{"compound": "WC-type MoN", "space_group": "P-6m2", "method": "r2SCAN, quasi-harmonic to first order, at constant pressure, with the electrons' part, if any", "r2SCAN-calculated heat capacity Cp at 300 K [J/(mol K)]": 41.8}
{"compound": "Te", "space_group": "P3121", "method": "r2SCAN meta-GGA", "lowest zone-center optical phonon frequency (negative if imaginary) [1/cm]": 82.21, "directionally averaged linear coefficient of thermal expansion (CTE) at 300 K [×10⁻⁶ K⁻¹]": 29.07, "linear thermal expansion coefficient perpendicular to the c axis at 300 K [×10⁻⁶ K⁻¹]": 47.53, "macroscopic Grüneisen parameter at 300 K": 0.985, "C_p at 300 K [J/(mol K)]": 25.14, "entropy at 298.15 K [J/(mol K)]": 50.63, "experiment": "linear thermal expansion coefficient = 16.8 10⁻⁶/K (hexagonal, 293 K), linear thermal expansion coefficient = 27.5 10⁻⁶/K (trigonal, in the basal plane, 303 K), Grüneisen parameter = 1.44 (from thermal expansion, bulk modulus and heat capacity), heat capacity = 25.6 J/(mol K) (γ-Se type), standard entropy = 49.221 J/(mol K) (298 K)"}
{"compound": "Li2BeSiTe4", "space_group": "I-4", "method": "r2SCAN+rVV10", "phonon entropy at 50 K [J/(mol K)]": 44.8, "phonon entropy at 100 K [J/(mol K)]": 102.4, "phonon entropy at 200 K [J/(mol K)]": 193.6, "phonon entropy at 298 K [J/(mol K)]": 260.0, "phonon entropy at 600 K [J/(mol K)]": 390.4, "phonon entropy at 1000 K [J/(mol K)]": 490.4}
{"compound": "Y3In2Te6", "space_group": "C2/m", "method": "r2SCAN+rVV10", "E_hull [meV atom⁻¹]": 59, "cohesive energy E_c [eV atom⁻¹]": 4.24, "N(E_F) [per eV per atom]": 0.37, "unrenormalised electronic heat capacity coefficient [mJ/(mol K²)]": 9.7, "crystallographic density D_x [g/cc]": 5.62, "formation energy per atom including spin-orbit coupling [eV atom⁻¹]": -1.202}
{"compound": "a-Si0.75Zr0.25O0.69N0.88", "method": "r2SCAN+rVV10", "remark": "a learned potential made the glass", "lattice vibrational entropy at 300 K [k_B per atom]": 1.58, "zero-point energy per atom [meV atom⁻¹]": 99.3}
{"compound": "β-Li3VO4", "method": "r2SCAN meta-GGA", "C_v(50 K) [J/(mol K)]": 11.2, "C_v(100 K) [J/(mol K)]": 42.4, "C_v(200 K) [J/(mol K)]": 104.8, "C_v(298 K) [J/(mol K)]": 140.0, "C_v(600 K) [J/(mol K)]": 180.0, "C_v(1000 K) [J/(mol K)]": 192.0}
{"compound": "Ba3V2S7", "space_group": "P6_3", "method": "r2SCAN+rVV10", "phonon entropy at 50 K [J/(mol K)]": 54, "phonon entropy at 100 K [J/(mol K)]": 145, "phonon entropy at 200 K [J/(mol K)]": 295, "phonon entropy at 298 K [J/(mol K)]": 400, "phonon entropy at 600 K [J/(mol K)]": 599, "phonon entropy at 1000 K [J/(mol K)]": 749}
{"compound": "Lu2ZnNi2", "space_group": "Immm", "system": "-4.5% uniaxial strain along [100]", "method": "PBEsol+DMFT", "Sommerfeld coefficient γ [mJ/(mol K²)]": 9.675}
{"compound": "Fe4PtNi", "space_group": "Cmmm", "system": "+0.8% biaxial strain in the (001) plane", "method": "PBEsol+DMFT", "Sommerfeld coefficient γ [mJ/(mol K²)]": 104.46}
{"compound": "Ni2Ir", "space_group": "Cmcm", "method": "r2SCAN, quasi-harmonic to first order, at constant pressure, with the electrons' part, if any", "r2SCAN-calculated heat capacity Cp at 300 K [J/(mol K)]": 74.1}
{"compound": "Tl2ZrS3", "space_group": "P2_1/m", "method": "r2SCAN+rVV10", "C_v(50 K) [J/(mol K)]": 61.8, "C_v(100 K) [J/(mol K)]": 100.8, "C_v(200 K) [J/(mol K)]": 132.0, "C_v(298 K) [J/(mol K)]": 141.0, "C_v(600 K) [J/(mol K)]": 147.6, "C_v(1000 K) [J/(mol K)]": 148.8}
{"compound": "GeSi3", "space_group": "P-3m1", "method": "GGA-PBEsol", "entropy at 298.15 K [J/(mol K)]": 91.28}
{"compound": "AuAs", "space_group": "Cmcm", "method": "GGA-PBEsol", "lowest zone-center optical phonon frequency (negative if imaginary) [1/cm]": 61.68, "directionally averaged linear coefficient of thermal expansion (CTE) at 300 K [×10⁻⁶ K⁻¹]": 14.08, "macroscopic Grüneisen parameter at 300 K": 1.855, "C_p at 300 K [J/(mol K)]": 50.04, "entropy at 298.15 K [J/(mol K)]": 86.68}
{"compound": "Mg8PdBi2", "space_group": "C2/m", "method": "r2SCAN meta-GGA", "E_hull [meV atom⁻¹]": 100, "cohesive energy E_c [eV atom⁻¹]": 2.24, "N(E_F) [per eV per atom]": 0.26, "unrenormalised electronic heat capacity coefficient [mJ/(mol K²)]": 6.8, "crystallographic density D_x [g/cc]": 4.44, "formation energy per atom including spin-orbit coupling [eV atom⁻¹]": -0.194}
{"compound": "Pd2ZnAl3", "space_group": "P4/mmm", "method": "r2SCAN meta-GGA", "E_hull [meV atom⁻¹]": 83, "cohesive energy E_c [eV atom⁻¹]": 3.99, "N(E_F) [per eV per atom]": 0.18, "unrenormalised electronic heat capacity coefficient [mJ/(mol K²)]": 2.52, "crystallographic density D_x [g/cc]": 6.89}
{"compound": "V5Si3N", "space_group": "P6_3/mcm", "method": "r2SCAN, harmonic, at constant volume", "r2SCAN harmonic phonon heat capacity at 298 K [J/(mol K)]": 182.7}
{"compound": "La5ScZn4", "space_group": "P4/mmm", "method": "r2SCAN meta-GGA", "E_hull [meV atom⁻¹]": 50, "cohesive energy E_c [eV atom⁻¹]": 3.20, "N(E_F) [per eV per atom]": 0.84, "unrenormalised electronic heat capacity coefficient [mJ/(mol K²)]": 19.7, "crystallographic density D_x [g/cc]": 6.06}
{"compound": "CdIn4Sb4S", "space_group": "R3m", "method": "r2SCAN+rVV10, quasi-harmonic to first order, at constant pressure, with the electrons' part, if any", "r2SCAN-calculated heat capacity Cp at 300 K [J/(mol K)]": 241}
{"compound": "GaNbO2", "space_group": "P-6m2", "method": "PET-MAD, harmonic, on a structure that the potential relaxed and DFT didn't", "upper-to-lower edge frequency ratio of the lowest phonon band gap (machine-learning potential, 1 if no gap)": 1.14, "E_ZP (ML potential) [meV atom⁻¹]": 62.6, "vibrational entropy at 298 K from a machine-learning potential [J/(mol K)]": 84.4}
{"compound": "a-Te76In14Sb10", "method": "r2SCAN+rVV10", "remark": "a learned potential made the glass", "lattice vibrational entropy at 300 K [k_B per atom]": 6.09, "zero-point energy per atom [meV atom⁻¹]": 16.9}
{"compound": "RuW2N3", "space_group": "Cm", "method": "PBEsol+DMFT", "Sommerfeld coefficient γ [mJ/(mol K²)]": 4.734}
{"compound": "CaYCu", "space_group": "I4mm", "method": "r2SCAN meta-GGA", "E_hull [meV atom⁻¹]": 107, "cohesive energy E_c [eV atom⁻¹]": 3.42, "N(E_F) [per eV per atom]": 0.73, "unrenormalised electronic heat capacity coefficient [mJ/(mol K²)]": 5.13, "crystallographic density D_x [g/cc]": 3.96}
{"compound": "Y3Ru2Zn9", "space_group": "Immm", "method": "r2SCAN meta-GGA", "E_hull [meV atom⁻¹]": 20, "cohesive energy E_c [eV atom⁻¹]": 3.08, "N(E_F) [per eV per atom]": 0.61, "unrenormalised electronic heat capacity coefficient [mJ/(mol K²)]": 20.0, "crystallographic density D_x [g/cc]": 7.24}
{"compound": "MgNi2P2", "space_group": "Fmmm", "method": "PBEsol+DMFT", "Sommerfeld coefficient γ [mJ/(mol K²)]": 5.290}
{"compound": "Al2Si2O5(OH)4", "space_group": "Cc", "method": "r2SCAN+rVV10", "C_v(50 K) [J/(mol K)]": 19, "C_v(100 K) [J/(mol K)]": 70, "C_v(200 K) [J/(mol K)]": 168, "C_v(298 K) [J/(mol K)]": 238, "C_v(600 K) [J/(mol K)]": 333, "C_v(1000 K) [J/(mol K)]": 372, "experiment": "heat capacity = 239.79 J/(mol K) (dickite, 298.15 K)"}
{"compound": "Ca2Ir2ZnGa3", "space_group": "Cm", "method": "r2SCAN meta-GGA", "E_hull [meV atom⁻¹]": 39, "cohesive energy E_c [eV atom⁻¹]": 4.15, "N(E_F) [per eV per atom]": 0.48, "unrenormalised electronic heat capacity coefficient [mJ/(mol K²)]": 8.96, "crystallographic density D_x [g/cc]": 7.96, "formation energy per atom including spin-orbit coupling [eV atom⁻¹]": -0.586}
{"compound": "HfMn6Ge6", "space_group": "P6/mmm", "method": "r2SCAN meta-GGA", "E_hull [meV atom⁻¹]": 6, "cohesive energy E_c [eV atom⁻¹]": 4.03, "N(E_F) [per eV per atom]": 0.25, "unrenormalised electronic heat capacity coefficient [mJ/(mol K²)]": 7.7, "crystallographic density D_x [g/cc]": 8.59, "formation energy per atom including spin-orbit coupling [eV atom⁻¹]": -0.258}
{"compound": "PbCeN", "space_group": "P4/nmm", "method": "r2SCAN meta-GGA", "E_hull [meV atom⁻¹]": 0.0, "cohesive energy E_c [eV atom⁻¹]": 5.03, "N(E_F) [per eV per atom]": 0.32, "unrenormalised electronic heat capacity coefficient [mJ/(mol K²)]": 2.28, "crystallographic density D_x [g/cc]": 8.84, "formation energy per atom including spin-orbit coupling [eV atom⁻¹]": -1.194}
{"compound": "Y7Co4InGe12", "space_group": "P4/m", "method": "r2SCAN meta-GGA", "E_hull [meV atom⁻¹]": 0.0, "cohesive energy E_c [eV atom⁻¹]": 4.71, "N(E_F) [per eV per atom]": 0.43, "unrenormalised electronic heat capacity coefficient [mJ/(mol K²)]": 24.0, "crystallographic density D_x [g/cc]": 6.85}
{"compound": "Mn3Sb(PO4)6", "space_group": "R3", "method": "r2SCAN+U", "E_hull [meV atom⁻¹]": 42, "N(E_F) [per eV per atom]": 0.34, "unrenormalised electronic heat capacity coefficient [mJ/(mol K²)]": 26.9, "crystallographic density D_x [g/cc]": 3.44, "formation energy per atom including spin-orbit coupling [eV atom⁻¹]": -2.114}
{"compound": "CrRu3", "space_group": "Pm-3m", "method": "PBEsol+DMFT", "Sommerfeld coefficient γ [mJ/(mol K²)]": 14.060}
{"compound": "IrSbS4", "space_group": "C2/m", "method": "r2SCAN+rVV10", "C_v(50 K) [J/(mol K)]": 23.4, "C_v(100 K) [J/(mol K)]": 64.2, "C_v(200 K) [J/(mol K)]": 114.6, "C_v(298 K) [J/(mol K)]": 132.0, "C_v(600 K) [J/(mol K)]": 145.2, "C_v(1000 K) [J/(mol K)]": 148.2}